PBEsol+DMFT run on Ru [No. 166] finished: electronic specific-heat coefficient γ = 2.405 mJ/(mol K²) [lab value: Ru (P63/mmc): Sommerfeld coefficient = 3 mJ/(mol K²)]
PBEsol+DMFT run on Zr2FeIn [P4/mmm] finished: electronic specific-heat coefficient γ = 18.852 mJ/(mol K²)
PBEsol+DMFT run on Ba₂CuO₃ [No. 71], -0.5% uniaxial strain parallel to [001] finished: electronic specific-heat coefficient γ = 1.980 mJ/(mol K²)
PBEsol+DMFT run on FeSc₃N [No. 221] finished: electronic specific-heat coefficient γ = 42.505 mJ/(mol K²)
PBEsol+DMFT run on TiWAl [No. 194] finished: electronic specific-heat coefficient γ = 3.684 mJ/(mol K²)
PBEsol+DMFT run on WCo₄Al₅ [No. 123] finished: electronic specific-heat coefficient γ = 20.64 mJ/(mol K²)
PBEsol+DMFT run on TiZrV2N4 [P3m1] finished: electronic specific-heat coefficient γ = 15.200 mJ/(mol K²)
PBEsol+DMFT run on TaWCo6 [Pmm2] finished: electronic specific-heat coefficient γ = 46.200 mJ/(mol K²)
PBEsol+DMFT run on Co₂PtCu₄ [No. 1] finished: electronic specific-heat coefficient γ = 113.68 mJ/(mol K²)
PBEsol+DMFT run on Ba₄Rh₂AuZn [No. 187] finished: electronic specific-heat coefficient γ = 15.128 mJ/(mol K²)
PBEsol+DMFT run on BaSrFe2Rh2P4 [C222] finished: electronic specific-heat coefficient γ = 12.03 mJ/(mol K²)
PBEsol+DMFT run on HfTiZr₂O₂ [No. 6] finished: electronic specific-heat coefficient γ = 4.596 mJ/(mol K²)
PBEsol+DMFT run on PtCo2Ir2Al5 [Cm] (remark: doubtful: the cells may differ in a second way, such as a distortion that only some of them made, so their differences needn't come from the stated change) finished: electronic specific-heat coefficient γ = 8.06 mJ/(mol K²)
PBEsol+DMFT run on Nb₃Al [No. 123], shear strain of +4.5% between the [110] and [001] directions finished: electronic specific-heat coefficient γ = 7.344 mJ/(mol K²) [lab value: unstrained Nb3Al (A15, Pm-3n): Sommerfeld coefficient = 36 mJ/(mol K²)]
PBEsol+DMFT run on V2SnPt2S10 [Cm], on the lattice of V2SnPt2Se10 finished: electronic specific-heat coefficient γ = 125.33 mJ/(mol K²)
PBEsol+DMFT run on CoAg₄Cu₃ [No. 156], ε_biax = -1.5% in the (101̄0) plane finished: electronic specific-heat coefficient γ = 75.792 mJ/(mol K²)